| formula | symmetry | method | remark | result |
|---|---|---|---|---|
| intermetallic FePtNi2 | Pmm2 | r²SCAN | another spin order may be lower | total spin moment 4.94 μB/formula unit |
| Y2Co2Sn | Cmmm | r²SCAN | - | total magnetic moment 0.00 μB per formula unit |
| cotunnite-type tantalum oxynitride | - | r²SCAN | - | net moment 0.00 μB/formula unit |
| TlBaLaCuO5 | P4/nmm | r²SCAN | - | magnetic moment 0.00 μB per formula unit |
| Mn3Ta2O8 (manganese tantalum oxide) | I41/a | revPBE+D3 | D3 may have made this false; in its own antiferromagnetic order | magnetic moment 0.00 μB/formula unit |
| Gd3O4 (gadolinium oxide) | C2/m | PBE | - | total spin moment 0.00 μB per formula unit |
| intermetallic Ta2Mn3Cu | P63/mmc | r²SCAN | - | total magnetic moment per formula unit 0.00 μB |
| TiGaAl2Sb4 (titanium gallium aluminum antimonide) | P-4m2 | PBE | another spin order may be lower | net magnetic moment 1.00 μB/formula unit |